Computed values

| formula | symmetry | system | method | result |
|---|---|---|---|---|
| stannite Cu2CdSnS4 | I-42m | - | PBE0 | calculated electronic gap between occupied and empty levels 1.697 eV |
| RbIn5S8 | C2/m | P substituting for S (site 4 of 4), 1 in 16 | HSE06 hybrid DFT | calculated electronic gap between occupied and empty levels 1.078 eV; total spin moment m_s of the cell 1 μB; max. atomic spin moment m_s 0.428 μB |
| In7GaAs6Sb2 | Pm | Sn_{In} defect (site 6 of 7), 1 out of 14 | HSE06 hybrid DFT | calculated electronic gap between occupied and empty levels 0.000 eV |
| In5P3S3 | Pm | Zn substituting for In (next to 1 P and 3 S), 1 in 15 | r2SCANh | calculated electronic gap between occupied and empty levels 1.146 eV; total spin moment m_s of the cell 1 μB; max. atomic spin moment m_s 0.372 μB |
| cation-ordered rocksalt Li3NbO4 | - | Sr_{Nb} defect, 1 out of 4 | evGW0@r2SCAN | calculated electronic gap between occupied and empty levels 3.234 eV |
| SrZrO3 | C2/m | V_{Zr}[0] defect, periodic cell with 40 atoms | DSH | calculated electronic gap between occupied and empty levels 2.424 eV; total spin moment m_s of the cell 4 μB; max. atomic spin moment m_s 0.939 μB |
| roquesite (CuInS2) | - | Sb_{Cu} defect, 1 out of 8 | DFT-LDA | calculated electronic gap between occupied and empty levels 0.000 eV |
| Si8CGe7 | Cm | Sb substituting for Si (site 6 of 6), 1 in 24 | optPBE-vdW | calculated electronic gap between occupied and empty levels 0.000 eV |
| CaZnPH | P63mc | V_{H}[0] defect, periodic cell with 32 atoms | HSE06 hybrid DFT | calculated electronic gap between occupied and empty levels 0.497 eV; total spin moment m_s of the cell 1 μB; max. atomic spin moment m_s 0.113 μB |
| Lu3BiO3 | C2/m | Sn substituting for Bi, 1 in 4 | HSE06 hybrid DFT | calculated electronic gap between occupied and empty levels 0.000 eV |
| NbTe4 | C2/c | - | HSE06 hybrid DFT | calculated electronic gap between occupied and empty levels 0.000 eV |
| stannite-type Cu2CdSnSe4 | - | Si_{Sn} defect, doped with 20% silicon | HSE06 hybrid DFT | calculated electronic gap between occupied and empty levels 0.771 eV |
| HfSnS2Se2 | P3m1 | Sb_{Sn} defect (next to 6 Se), 1 out of 8 | HSE06+D3(BJ) | calculated electronic gap between occupied and empty levels 0.000 eV |
| LiC2O2 | C2/m | P_{C} defect (site 2 of 2), 1 out of 20 | DFT (PBEsol) | calculated electronic gap between occupied and empty levels 0.593 eV |
| AgInSnTe4 | I-4 | Nb_{Sn} defect, 1 out of 5 | DFT (PBEsol) | calculated electronic gap between occupied and empty levels 0.045 eV |
| Cu3PS4 | Pmn21 | Te substituting for Cu (site 1 of 2), 1 in 12 | DFT (PBEsol) | calculated electronic gap between occupied and empty levels 0.000 eV |